DFT results

Sr3AlN3 [No. 176] by hybrid DFT (HSE06) -> conventional cell volume (14 atoms) 267.5 Å³, volume per atom 19.11 Å³
Ga3SbAs4 [No. 156] by MACE-MPA-0 (machine-learned potential) -> conventional cell volume (Z = 1) 208.4 Å³
Mg2FeRh5Si2 [P4/mbm] by DFT (r2SCAN) -> conventional cell volume 289.6 Å³, number of formula units Z 2, volume per atom 14.48 Å³
Ag3CuTeS [No. 212] by HSE06+D3 -> conventional cell volume (48 atoms) 949.0 Å³
Hf4TaAu5 [P4/n] by DFT (PBE) -> conventional cell volume 385.0 Å³, number of atoms in the cell 20, volume per atom 19.25 Å³
PtCdAl2 [No. 164] by PET-OMAD-S (machine-learned potential) -> conventional cell volume (4 atoms) 82.18 Å³
Zn7S3Te3Se [No. 8] by DFT (PBEsol) -> conventional cell volume 648.7 Å³, number of atoms in the cell 28, volume per atom 23.17 Å³
ZrTiS2 [Pmma] by SevenNet-l3i5 (machine-learned potential) -> conventional cell volume 131.9 Å³, number of formula units Z 2
V8Ga4B3C [No. 160] by DFT (PBEsol) -> conventional cell volume (hexagonal axes, 48 atoms) 580.5 Å³
Si2P2O [Cmc21] by DFT (PBE) -> conventional cell volume (Z = 4) 380.4 Å³, volume per atom 19.02 Å³
Hf2MoRu [P4/mmm] by DFT (PBEsol) -> conventional cell volume 68.38 Å³, number of formula units Z 1, volume per atom 17.10 Å³
rock-salt LaSe by DFT (r2SCAN) -> conventional cell volume (Z = 4) 227.3 Å³